Calculated properties

Crystal, Space group, Functional, Result
zinc-blende PbTe, -, SevenNet-l3i5+D3(BJ) (machine-learned potential), unit cell volume 377.2 Å³; number of formula units Z 4
TeO2, #13, r2SCAN+rVV10, unit-cell volume 1232 Å³; number of formula units Z 26
BaSr3O4, #221, PBE0, unit cell volume 145.7 Å³; number of formula units Z 1
Hg4Ti8N7, P-3m1, r2SCAN, cell volume 239.2 Å³; number of formula units Z 1
Zr2RuNb2N5, #160, WC, unit cell volume (hexagonal axes) 327.3 Å³; number of atoms in the cell 30
V5Mo3, P4/mmm, r2SCAN, unit cell volume 112.2 Å³; number of formula units Z 1
Ba2PdGeO6, #225, r2SCAN+rVV10, cell volume V (40 atoms) 500.0 Å³; volume per atom 12.50 Å³
HgSnF6, #123, PBE+D3(BJ), unit cell volume (8 atoms) 167.0 Å³; volume per atom 20.88 Å³
BiSn4S7, Cm, r2SCAN+rVV10, unit-cell volume (Z = 2) 582.5 Å³
TaWSe2Te2, #156, rev-vdW-DF2, unit-cell volume 146.7 Å³; number of atoms in the cell 6; volume per atom 24.45 Å³
LaNdRhIrO6, P21, r2SCAN, cell volume 249.4 Å³; number of atoms in the cell 20
Zr3NiN, #63, PBEsol, volume of the unit cell 314.2 Å³; number of formula units Z 4; volume per atom 15.71 Å³
CuAs2, #58, PBE, cell volume (Z = 2) 110.6 Å³; volume per atom 18.43 Å³
Co2Ni4In2BC, #139, SOGGA11, unit-cell volume 246.6 Å³; number of formula units Z 2; volume per atom 12.33 Å³
RuP, Pnma, r2SCAN, unit cell volume 107.8 Å³; number of atoms in the cell 8
MgZnCd3In3, P1, PBEsol, unit cell volume (Z = 2) 346.4 Å³; volume per atom 21.65 Å³